Calculated properties

| compound | space group | theory | remark | result |
|---|---|---|---|---|
| MnRh₅Pd₂ | No. 139 | DFT-r2SCAN | - | total spin moment 0.00 μB/formula unit |
| Rb₃LuCl₆ | No. 14 | DFT-PBE | - | magnetic moment per formula unit 0.00 μB |
| Cu₃Cr₂IrO₆ | No. 12 | DFT-r2SCAN | the magnetic order is undecided | total magnetization 0.00 μB per formula unit |
| AlB2-type HfB₂ | - | r²SCAN+rVV10 | - | magnetic moment 0.00 μB/formula unit |
| InGe₃Te | No. 164 | r²SCAN+rVV10 | - | net magnetic moment 0.00 μB per formula unit |
| TiV2SSe5 | P3m1 | DFT (LDA) | another spin order may be lower | total magnetization 1.32 μB per formula unit |
| NiAsO₃ | No. 14 | r²SCAN+U | - | total magnetic moment 0.00 μB per formula unit |
| Gd₂Fe₃Ni₇ | No. 12 | DFT-r2SCAN | - | total magnetic moment 3.32 μB/formula unit |
| TlY₃F₁₀ | No. 225 | r²SCANh | - | net moment per formula unit 0.00 μB |
| Cu3O2(BO3) | P21/c | r²SCAN+U | - | magnetic moment 0.00 μB per formula unit |
| CoAg | No. 11 | optB88-vdW | another spin order may be lower | total magnetic moment 1.65 μB/formula unit |
| NH₄In₂Br₃ | No. 111 | DFT-r2SCAN | - | total spin moment 0.00 μB/formula unit |
| NbVS₆ | No. 2 | r²SCAN+rVV10 | - | total spin moment 0.00 μB/formula unit |
| Cu₂VO₅ | No. 58 | DFT-r2SCAN | - | total spin moment 0.00 μB per formula unit |
| Be3N2 | Ia-3 | r²SCAN+rVV10 | - | net moment 0.00 μB/formula unit |
| Cd₂Sn₂GeTe₃SeS | No. 156 | r²SCANh | - | total magnetic moment 0.00 μB per formula unit |
| W₂Mn | No. 129 | DFT-r2SCAN | - | magnetic moment 0.00 μB per formula unit |
| W2Mo2B3 | Imm2 | DFT-r2SCAN | - | net moment per formula unit 0.00 μB |
| GdMoO4F | P21/c | DFT-r2SCAN | the magnetic order is undecided | total magnetic moment per formula unit 0.00 μB |
| RbCuTe | No. 62 | r²SCAN+rVV10 | - | total spin moment 0.00 μB per formula unit |
| V₆GaAl₂ | No. 2 | DFT-r2SCAN | - | M_tot per f.u. 0.00 μ_B |
| BaAc₂P₂ | No. 139 | DFT-r2SCAN | - | M_tot per f.u. 0.00 μ_B |
| AgNi₅ | No. 47 | DFT-r2SCAN | another spin order may be lower | total spin moment 3.47 μB per formula unit |
| Sr₃RuN₃ | No. 176 | DFT-r2SCAN | - | net magnetic moment 0.00 μB/formula unit |